Simulation summary

orthorhombic ScSn2Y3 (space group Ibam) by DFT-r2SCAN -> average QTAIM atomic volume of Y 20.9 Å3, average QTAIM atomic volume of Sc 16.3 Å3, average QTAIM atomic volume of Sn 44.0 Å3
triclinic CaHfO7Ti2 (space group P-1), point defect V_{O}, Wyckoff site 2i, x = 0.07, y = 0.22, z = 0.79 by DD-RSH-CAM (remark: further charges may be stable) -> (+2/+1) charge transition level above the VBM 4.55 eV, (+1/0) charge transition level above the VBM 5.25 eV, (+1/0) charge transition level below the CBM 0.60 eV
orthorhombic LiO8Pa2Ta (space group Cmmm) by r2SCAN shifted to the HSE06 gap -> direct-transition absorption onset at α = 1 × 10⁴ cm⁻¹ 4.75 eV, calculated absorption edge offset above E_g 0.26 eV, direct-transition absorption onset at α = 10 × 10⁴ cm⁻¹ 5.14 eV, direct absorption coefficient at 589 nm 0.00 per μm, maximum theoretical PV efficiency for a 0.5-micrometer-thick absorber (direct absorption only) 0.0 %
MoGe2 (space group P6222) by DFT-r2SCAN -> formation enthalpy -0.05 eV/atom
monoclinic B6Gd2Re3 (space group C2/c) by DFT-r2SCAN -> single-crystal elastic constant C11 452 GPa, single-crystal elastic constant C12 150 GPa, single-crystal elastic constant C13 121 GPa, single-crystal elastic constant C22 402 GPa, single-crystal elastic constant C23 141 GPa, single-crystal elastic constant C33 404 GPa
orthorhombic AuCuMgPt (space group Pmmm) by DFT-r2SCAN -> average QTAIM atomic volume of Mg 5.1 Å3, average QTAIM atomic volume of Pt 21.4 Å3, average QTAIM atomic volume of Cu 12.3 Å3, average QTAIM atomic volume of Au 20.7 Å3
Cs3CdCl5 (space group I4/mcm), In substituting for Cd, 1 in 4 by DFT-r2SCAN -> ΔE_sub 1.30 eV
hexagonal Au2Ba (space group P6/mmm) by DFT (LDA) -> calculated band gap 0.00 eV
monoclinic GeO6Te2 (space group P2_1/c), point defect O_{i}, in the growth environment that most promotes this defect by r2SCAN with HSE06 band edges (remark: further charges may be stable) -> defect formation energy of the +1 charge state for E_F at the valence band edge 1.32 eV, defect formation energy of the 0 charge state for E_F at the valence band edge 2.35 eV, defect formation energy of the -2 charge state for E_F at the valence band edge 8.84 eV
Ba2MgHfS5 (space group Cmc21) by r2SCAN+rVV10 -> convex hull distance ΔE_hull 55 meV per atom, cohesive energy 5.23 eV/atom, density ρ 4.68 g/cm³, formation energy with SOC -2.080 eV/atom
tetragonal Ag2InY2 (space group P4/mbm) by DFT-r2SCAN -> reflectance at 450 nm 49 %, reflectance at 550 nm 47 %, reflectance at 633 nm 54 %, reflectance at 650 nm 55 %
tetragonal As2NbSi2Zr (space group P4mm) by DFT-r2SCAN -> lowest zone-center optical phonon frequency (negative if imaginary) 103.8 cm^-1
rhombohedral Ca2HoO6U (space group R3) by r2SCAN+U -> formation enthalpy -3.62 eV/atom
rock-salt AgBr (space group Fm-3m) by HSE06+D3 -> bulk modulus 48 GPa; vs observed: bulk modulus 40.8 GPa (single crystal, 298 K, from single-crystal elastic constants)
ε-gallium selenide, holes by r2SCAN+SOC -> thermopower S with 1e+18 carriers/cm³ at 600 K 525 μV/K, thermopower S with 1e+19 carriers/cm³ at 600 K 328 μV/K, thermopower S with 1e+20 carriers/cm³ at 600 K 149 μV/K
monoclinic Ni3PdSi2Y4 (space group Cm) by DFT-r2SCAN -> cell volume per atom 18.4 Å3/atom
trigonal AgF6KTi (space group P312) by r2SCAN+D3(BJ)-ATM -> lowest zone-center optical phonon frequency (negative if imaginary) -36.11 cm^-1, mean electronic dielectric constant ε_∞ 2.248, orientationally averaged refractive index in the long-wavelength limit 1.499, n_e − n_o -0.102
Sn2Si7C3 (space group Cm) by DFT-PBEsol -> density of states N(E) averaged over approximately E_F ± 0.4 eV 0.196 states/eV per atom
tetragonal Ga2Ir4ScZn (space group P4/mmm) by DFT-r2SCAN -> number of electrons in occupied 3d states per Sc atom 1.9, DOS-weighted average of E − E_F over occupied Sc 3d states -3.24 eV, number of electrons in occupied 5d states per Ir atom 8.2, DOS-weighted average of E − E_F over occupied Ir 5d states -2.99 eV, number of electrons in occupied 3d states per Zn atom 9.9, DOS-weighted average of E − E_F over occupied Zn 3d states -7.32 eV
trigonal CdSe2Te4Zn5 (space group P3m1) by PET-MAD-S 1.6 (machine-learned potential) -> bulk modulus 48 GPa
Na2La2PtO6 (space group C2) by DFT-r2SCAN -> formation enthalpy -2.40 eV/atom
MgTaIrZn (space group F-43m) by r2SCAN shifted to the HSE06 gap -> direct absorption coefficient at 589 nm 98 per μm, maximum theoretical PV efficiency for a 0.5-micrometer-thick absorber (direct absorption only) 2.8 %
tetragonal zirconia, point defect V_{O} by r2SCAN with HSE06 band edges (remark: further charges may be stable) -> E_ZPL (hole capture, initial charge 0) 4.43 eV, average phonon energy ⟨ħω⟩ for hole trapping at a defect of charge 0 50 meV, PL band maximum ħω_max for radiative capture of a VBM hole in charge state 0 3.43 eV
cubic Mg6NPSb2 (space group Fm-3m) by DFT-r2SCAN -> bulk modulus 69 GPa
monoclinic Br6Ga2U (space group P2_1/c) by r2SCAN+U -> a-axis electron effective mass 18 m₀, effective electron mass in the b direction 37 m₀
triclinic CuDyO8W2 (space group P-1), conduction electrons by r2SCAN+SOC (remark: The undoped crystal's own electrons and holes change the coefficient by 10 μV/K or more up to 10¹⁸ per cm³ at 900 K, and the second set's often at heavier doping and lower temperature too. Those values hang on the gap, and on giving electrons and holes the same relaxation time. r2SCAN usually makes a gap too narrow. In the DFT code and without spin-orbit coupling, HSE06 gives these bands a gap of 2.37 eV) -> thermopower S with 1e+18 carriers/cm³ at 300 K -627 μV/K, thermopower S with 1e+19 carriers/cm³ at 300 K -429 μV/K, thermopower S with 1e+20 carriers/cm³ at 300 K -234 μV/K, thermopower S with 1e+21 carriers/cm³ at 300 K -75 μV/K
Sm4Ge3S12 (space group R3c), at 300 K by DFT-r2SCAN -> grain-interior phonon thermal conductivity parallel to a at 100 nm grain size 0.39 W/(m K), single-grain lattice thermal conductivity κ_l (b axis, 100 nm grain) 0.39 W/(m K), c-axis κ_ph within one 100 nm crystallite 0.71 W/(m K)
triclinic (C2H10N2)(C4H2O4) (space group P-1) by r2SCAN+rVV10 -> single-crystal elastic constant C44 6.5 GPa, single-crystal elastic constant C55 12.0 GPa, single-crystal elastic constant C66 15.1 GPa, single-crystal elastic constant C14 -1.7 GPa, single-crystal elastic constant C15 12.8 GPa, single-crystal elastic constant C16 -6.7 GPa
tetragonal Cu2Ga2Hf (space group P4/nmm) by DFT-r2SCAN -> number of electrons in occupied 4p states per Ga atom 2.6, DOS-weighted average of E − E_F over occupied Ga 4p states -3.43 eV
tetragonal AgTiZr2 (space group P4/mmm), in the Zr2TiCu lattice by DFT-r2SCAN -> lowest zone-center optical phonon frequency (negative if imaginary) 118.1 cm^-1
tetragonal ordered ZnSn0.5Ge0.5P2 (space group I-4) by r2SCAN+SOC -> undoped Seebeck coefficient at 900 K -65 μV/K
Pt2Cu3 (space group R-3m), +2.4% biaxial strain in the (0001) plane by DFT-PBEsol -> lowest zone-center optical phonon frequency (negative if imaginary) 50.36 cm^-1